Computed values

| Compound | Symmetry | Method | Result |
|---|---|---|---|
| Ag4TeS4 | I4/m, No. 87 | r²SCAN | barycentre of the filled part of the S 3p band referenced to the Fermi energy -3.00 eV |
| Y6GeAs2Te3 | C2/m | r2SCAN+rVV10 | barycentre of the filled part of the Te 5p band referenced to the Fermi energy -4.09 eV |
| LaAuSe | P4/nmm, No. 129 | r2SCAN+rVV10 | barycentre of the filled part of the Se 4p band referenced to the Fermi energy -3.18 eV |
| LaScNiP2 | P63mc, No. 186 | r²SCAN | barycentre of the filled part of the Ni 3d band referenced to the Fermi energy -2.27 eV; number of electrons in occupied 3p states per P atom 3.9; barycentre of the filled part of the P 3p band referenced to the Fermi energy -3.36 eV |
| Y2SnC | R-3m, No. 166 | r²SCAN | barycentre of the filled part of the C 2p band referenced to the Fermi energy -1.65 eV |
| GdNi4P2 | P42/mnm, No. 136 | r²SCAN | barycentre of the filled part of the P 3p band referenced to the Fermi energy -4.90 eV |
| KNiUS3 | Cmcm, No. 63 | r²SCAN | barycentre of the filled part of the U 5f band referenced to the Fermi energy -1.01 eV; number of electrons in occupied 3p states per S atom 4.6; barycentre of the filled part of the S 3p band referenced to the Fermi energy -3.70 eV |
| Ca2ScHfSb4 | P2/m | r2SCAN+rVV10 | barycentre of the filled part of the Sb 5p band referenced to the Fermi energy -1.83 eV |
| LiLa2Te4 | P21/m | r2SCAN+rVV10 | barycentre of the filled part of the Te 5p band referenced to the Fermi energy -2.98 eV |
| FrCuUS3 | Cmcm, No. 63 | r2SCAN+rVV10 | barycentre of the filled part of the S 3p band referenced to the Fermi energy -3.74 eV |
| InVI4 | C2/m | r2SCAN+U+rVV10 | barycentre of the filled part of the I 5p band referenced to the Fermi energy -3.40 eV |
| In2ZrNb2S6 | R32, No. 155 | r2SCAN+rVV10 | barycentre of the filled part of the S 3p band referenced to the Fermi energy -3.61 eV |
| La3P2Te | Immm, No. 71 | r2SCAN+rVV10 | barycentre of the filled part of the Te 5s band referenced to the Fermi energy -11.91 eV; number of electrons in occupied 5p states per Te atom 4.3; barycentre of the filled part of the Te 5p band referenced to the Fermi energy -3.68 eV |
| In3TeSe3 | R-3, No. 148 | r2SCAN+rVV10 | barycentre of the filled part of the Te 5p band referenced to the Fermi energy -3.47 eV; number of electrons in occupied 4p states per Se atom 4.5; barycentre of the filled part of the Se 4p band referenced to the Fermi energy -3.33 eV |
| GdYbAgS3 | C2/m, No. 12 | r²SCAN | barycentre of the filled part of the Yb 4f band referenced to the Fermi energy -0.17 eV; number of electrons in occupied 3p states per S atom 4.7; barycentre of the filled part of the S 3p band referenced to the Fermi energy -4.17 eV |
| Zr3SnC2 MAX phase | - | r²SCAN | barycentre of the filled part of the C 2p band referenced to the Fermi energy -3.28 eV |